formula, symmetry, system, functional, remark, result
hexagonal NbAs (niobium arsenide), #187, -, r2SCAN meta-GGA, -, Nb 4d contribution to N(EF) in states per eV per Nb atom 0.33; As 4s contribution to N(EF) in states per eV per As atom 0.001; As 4p contribution to N(EF) in states per eV per As atom 0.019
trigonal Na₂TeI₆, #162, -, r2SCAN+rVV10, doubtful, hole effective mass (harmonic mean over directions) 1.815 m₀
InₓAl₁₋ₓP (x = 0.6875)/GaAs₁₋ₓSbₓ (x = 0.1875) on a (001) GaAs substrate, -, -, HSE06 + SOC, -, conduction band offset of GaAs₀.₈₁₂₅Sb₀.₁₈₇₅ with respect to In₀.₆₈₇₅Al₀.₃₁₂₅P -0.297 eV; valence band offset of In₀.₆₈₇₅Al₀.₃₁₂₅P with respect to GaAs₀.₈₁₂₅Sb₀.₁₈₇₅ -0.850 eV; theoretical bandgap of In₀.₆₈₇₅Al₀.₃₁₂₅P 2.14 eV; theoretical bandgap of GaAs₀.₈₁₂₅Sb₀.₁₈₇₅ 0.989 eV
orthorhombic Ba₇PSe₅, #63, -, r2SCAN+rVV10, -, magnetic moment per atom 0.00 μB/atom
Sc2RhIn8, P4/mmm, -, r2SCAN meta-GGA, -, reflectance at a wavelength of 450 nm 59 %; reflectance at a wavelength of 550 nm 64 %; reflectance at a wavelength of 633 nm 64 %; reflectance at a wavelength of 650 nm 64 %
cubic La₃YO, #221, at a pressure of 0.5 GPa, MACE-MPA-0 (machine-learned potential), without LO-TO splitting, highest Γ-point phonon frequency 266 cm-1
"Ge(110) on a ThO₂(110) substrate, lattice match 2", -, -, r2SCAN+rVV10 with HSE06 band edges, -, valence band offset of Ge with respect to ThO₂ 4.27 eV; conduction band offset of Ge with respect to ThO₂ -1.09 eV
tetragonal AgAl₅, #123, -, MS2, -, electronic DOS in a window of about ±0.2 eV centered on the Fermi energy 0.350 states/eV per atom
trigonal Zr₂TiVS₈, #164, at a pressure of 4 GPa, r2SCAN+D3(BJ), -, unit-cell edge length a 3.466 Å; unit-cell edge length c 21.74 Å; ρ 3.948 g/cc; mean distance to the closest neighbouring atom 2.460 Å; min. S–1NN distance 2.394 Å; longest S bond length in the first coordination shell 2.513 Å
orthorhombic BaEuIr₂Ge₆, #38, -, optPBE-vdW, -, E_form -0.57 eV per atom
rhombohedral Cu₂FeSn₃S₈, #166, -, HSE06 hybrid DFT, -, theoretical VBM–CBM gap 1.13 eV
LiF(100) on a BAs(110) substrate, -, -, r2SCAN+rVV10 with HSE06 band edges, -, valence band offset of LiF with respect to BAs -4.17 eV; conduction band offset of LiF with respect to BAs 5.93 eV